{"compound": "strontium molybdenum oxide (SrMoO4)", "space_group": "No. 63", "system": "holes", "method": "HSE06 + SOC", "Seebeck coefficient at 300 K (doping 1e+18 per cm³) [μV/K]": 708, "Seebeck coefficient at 300 K (doping 1e+19 per cm³) [μV/K]": 510, "Seebeck coefficient at 300 K (doping 1e+20 per cm³) [μV/K]": 315, "Seebeck coefficient at 300 K (doping 1e+21 per cm³) [μV/K]": 146}
{"compound": "magnesium cadmium selenide (MgCdSe2)", "space_group": "No. 122", "method": "PBEsol", "bulk modulus [GPa]": 49}
{"compound": "barium antimonide (Ba2Sb3)", "space_group": "No. 71", "method": "r2SCAN+rVV10", "energy of formation [eV/atom]": -1.02}
{"compound": "SnK2S6O21", "space_group": "No. 147", "system": "oxygen monovacancy, site 6g at 0.18 0.75 0.47", "method": "HSE06", "remark": "further charges may be stable", "transition level above valence band (+1/0) [eV]": 0.86, "transition level below conduction band (+1/0) [eV]": 4.90}
{"compound": "NpAu2Si2", "space_group": "I4/mmm", "method": "r2SCAN", "net moment [μB/atom]": 0.00}
{"compound": "BiLa4Se2S", "space_group": "No. 74", "method": "r2SCAN+rVV10", "calculated band gap [eV]": 0.00}
{"compound": "neodymium nickel boride (Nd3Ni13B2)", "space_group": "No. 191", "method": "revPBE+D3", "remark": "4f moments left out", "spin moment of Ni [μB]": 0.29}
{"compound": "nickel sulfide (NiS2)", "space_group": "No. 14", "system": "atomically thin sheet, 1 layer", "method": "HSE06", "surface ionization energy [eV]": 6.25}